Calculated properties

At the PBEsol, with HSE06's band energies level, AgCuAl2S4 (I-42m) shows a weighted electron mobility, the mobility times the density-of-states mass to the power 3/2 of 60 cm²/(V s) and an electron mobility along c, where the crystal is tetragonal, trigonal or hexagonal of 440 cm²/(V s).